Formula & Space group & Functional & Result \\
\hline
BaNa$_4$P$_2$ & R$\bar{3}$m & r²SCAN+rVV10 & ab-plane hole mass 1.8 m0; hole effective mass along [001] 0.59 m0 \\
C$_{14}$H$_{13}$N$_5$O$_5$S & P$\bar{1}$ & r²SCAN+rVV10 & hole effective mass m$_h$* at 3° from [010] 4.5 m0; hole eff. mass (14° from bc-plane normal) 50 m0 \\
K$_2$CsOCl & P4/mmm & r²SCAN+rVV10 & ab-plane hole mass 15 m0; hole effective mass along [001] 0.35 m0 \\
AuTm$_3$O$_6$ & P$\bar{1}$ & r2SCAN meta-GGA & hole eff. mass (26° from [1$\bar{1}$0]) 1.4 m0; hole eff. mass (19° from [1$\bar{1}$$\bar{1}$]) 2.2 m0; hole band mass in a direction inclined at 16° to [100] 4.3 m0 \\
TaSbO$_4$ & Cmc2$_1$ & r2SCAN meta-GGA & hole effective mass along [001] 0.90 m0; hole effective mass along [100] 3.3 m0; effective mass of holes in the b direction 7.5 m0 \\
MgCaSrAsP & Cmc2$_1$ & r²SCAN+rVV10 & hole effective mass along [001] 0.30 m0; hole effective mass along [100] 1.3 m0; effective mass of holes in the b direction 1.7 m0 \\
Co(NO$_3$)$_2$·2H$_2$O & P2$_1$/c & r²SCAN+U+rVV10 & effective hole mass along a direction tilted 11° from the c axis 7.8 m0; effective mass of holes in the b direction 11 m0; hole eff. mass (11° from bc-plane normal) 28 m0 \\
α-(UO$_2$)$_2$(C$_2$O$_4$)(OH)$_2$·2H$_2$O & - & r²SCAN+rVV10 & hole eff. mass (2° from [10$\bar{1}$]) 1.7 m0; hole effective mass m$_h$* at 3° from [010] 7.3 m0; hole eff. mass (18° from [101]) 21 m0 \\
TlRbCl$_3$ & R$\bar{3}$ & r²SCAN+rVV10 & ab-plane hole mass 1.0 m0; hole effective mass along [001] 1.4 m0 \\
high-temperature monoclinic BiPO$_4$ & - & r2SCAN meta-GGA & effective hole mass along a direction tilted 9° from the c axis 0.56 m0; effective mass of holes in the b direction 0.80 m0; hole eff. mass (9° from bc-plane normal) 2.8 m0 \\
CsNiCuH6 & P312 & r2SCAN meta-GGA & ab-plane hole mass 0.57 m0; hole effective mass along [001] 9.2 m0 \\
Ag$_2$TeCl$_6$ & R$\bar{3}$ & r²SCAN+rVV10 & ab-plane hole mass 2.4 m0; hole effective mass along [001] 3.8 m0 \\
TiCr$_2$Li$_3$S$_6$ & C2/m & r2SCAN meta-GGA & hole eff. mass (17° from bc-plane normal) 0.97 m0; effective mass of holes in the b direction 4.3 m0; effective hole mass along a direction tilted 17° from the c axis 7.0 m0 \\
NbZnF$_6$ & C2/m & r2SCAN meta-GGA & hole eff. mass (7° from bc-plane normal) 14 m0; effective mass of holes in the b direction 19 m0; effective hole mass along a direction tilted 7° from the c axis 30 m0 \\
CrMnF$_4$ & P2$_1$/c & r²SCAN+U & hole eff. mass (12° from [101]) 6.2 m0; effective mass of holes in the b direction 30 m0; hole eff. mass (16° from [10$\bar{1}$]) 33 m0 \\
YSeF & R$\bar{3}$m & r2SCAN meta-GGA & ab-plane hole mass 0.55 m0; hole effective mass along [001] 2.0 m0 \\
Ba2Pt(OH)8 & Pbca & r2SCAN meta-GGA & hole effective mass along [100] 4.3 m0; effective mass of holes in the b direction 6.4 m0; hole effective mass along [001] 14 m0 \\
In$_6$Ba$_8$O$_{17}$ & C2/m & r2SCAN meta-GGA & hole effective mass along [10$\bar{1}$] 0.53 m0; effective mass of holes in the b direction 6.5 m0; hole effective mass along [101] 8.9 m0 \\
ScGdBa$_3$S$_6$ & R$\bar{3}$c & r²SCAN+rVV10 & ab-plane hole mass 2.9 m0; hole effective mass along [001] 1.8 m0 \\
GaBrCl & C2/m & r²SCAN+rVV10 & hole eff. mass (18° from [10$\bar{1}$]) 0.56 m0; hole eff. mass (17° from [101]) 2.4 m0; effective mass of holes in the b direction 5.4 m0 \\
CaFr$_2$At$_4$ & I4/mmm & r²SCAN+rVV10 & ab-plane hole mass 4.5 m0; hole effective mass along [001] 1.9 m0 \\
Ca$_5$Ge$_3$O$_{11}$ & P$\bar{1}$ & r2SCAN meta-GGA & hole eff. mass (36° from bc-plane normal) 2.0 m0; hole effective mass m$_h$* at 36° from [010] 13 m0 \\
IrAsBr$_2$ & P3m1 & r²SCAN+rVV10 & ab-plane hole mass 1.5 m0; hole effective mass along [001] 2.1 m0 \\
PbTlLiCl$_6$ & P$\bar{3}$1c & r²SCAN+rVV10 & ab-plane hole mass 1.6 m0; hole effective mass along [001] 0.79 m0 \\
C7H6S4 & P21/c & r²SCAN+rVV10 & effective mass of holes in the b direction 2.8 m0; hole eff. mass (4° from bc-plane normal) 4.0 m0; effective hole mass along a direction tilted 4° from the c axis 8.7 m0 \\
GaVBr4 & C2/m & r²SCAN+U+rVV10 & hole effective mass along [100] 0.44 m0; effective mass of holes in the b direction 3.4 m0 \\
CaTl$_2$Cs$_2$Cl$_6$ & C2/m & r²SCAN+rVV10 & effective hole mass along a direction tilted 7° from the c axis 1.2 m0; effective mass of holes in the b direction 4.2 m0; hole eff. mass (7° from bc-plane normal) 4.4 m0 \\
TiGeSe$_3$ & Pnma & r²SCAN+rVV10 & effective mass of holes in the b direction 0.50 m0; hole effective mass along [100] 0.71 m0; hole effective mass along [001] 3.2 m0 \\
ErSrF$_5$ & C2/c & r2SCAN meta-GGA & hole band mass in a direction inclined at 21° to [100] 2.2 m0; hole eff. mass (14° from [101]) 5.4 m0; effective mass of holes in the b direction 10 m0 \\
NpAcRb$_2$Te$_4$ & P2/m & r²SCAN+rVV10 & hole eff. mass (3° from [101]) 1.3 m0; effective mass of holes in the b direction 1.5 m0; hole effective mass along [10$\bar{1}$] 20 m0 \\
CaLiNa$_2$Cl$_5$ & Cmc2$_1$ & r²SCAN+rVV10 & hole effective mass along [001] 1.7 m0; hole effective mass along [100] 2.9 m0; effective mass of holes in the b direction 5.7 m0 \\
Nb$_2$Eu$_3$CaO$_9$ & P$\bar{3}$m1 & r2SCAN meta-GGA & ab-plane hole mass 47 m0 \\